Calculated properties

r²SCAN gives SrMg3S4 (P4/mmm) a unit-cell volume (Z = 1) of 164.3 Å³.
r²SCAN+rVV10 predicts that CrSn3P4 (P2_1) has a unit cell volume of 1849 Å³ and a number of formula units Z of 10.
HSE06 predicts that LaAuSb2 (P4/nmm) has a conventional cell volume of 209.0 Å³ and a number of atoms in the cell of 8.
HSE06 gives Cs3NbSe4 (I-43m) a cell volume of 673.8 Å³, a number of formula units Z of 2 and a volume per atom of 42.11 Å³.
r²SCAN+SOC predicts that TiNb2Ru3 (P4/mmm) has a unit cell volume of 91.78 Å³ and a number of atoms in the cell of 6.
r²SCAN gives Pb5HgSe6 (C2/m) a cell volume V (24 atoms) of 685.6 Å³.
SevenNet-0 (machine-learned potential) gives Zr10SiAsSb6 (P-31m) a volume of the unit cell of 385.1 Å³, a number of formula units Z of 1 and a volume per atom of 21.40 Å³.
r²SCAN+D3(BJ) predicts that LaY2ScO6 (Cm) has a conventional cell volume of 272.8 Å³ and a number of formula units Z of 2.
GGA-PBEsol gives Ga3PAs2 (I-4m2) a cell volume (12 atoms) of 261.6 Å³.
r²SCAN+rVV10 gives Rb2Na3CuAs2 (P6_3/mmc) a unit-cell volume of 461.8 Å³ and a number of formula units Z of 2.
r²SCAN predicts that Re4FeOs3 (P-6m2) has a conventional cell volume (Z = 1) of 112.2 Å³.
r²SCAN+rVV10 gives Mn4AgC2As (P-6m2) a unit cell volume (Z = 1) of 93.53 Å³.
r²SCAN gives TaMoO (P-1) a unit cell volume of 668.2 Å³ and a number of atoms in the cell of 48.
r²SCAN gives SrFe2OSe2 (Pmmn) a cell volume of 248.8 Å³ and a number of atoms in the cell of 12.
vdW-DF predicts that ZrPtSe3Te (P3m1) has a conventional cell volume of 166.2 Å³, a number of atoms in the cell of 6 and a volume per atom of 27.70 Å³.
GGA-PBE predicts that La2NiO4 (I4/mmm) has a unit cell volume (Z = 2) of 205.0 Å³.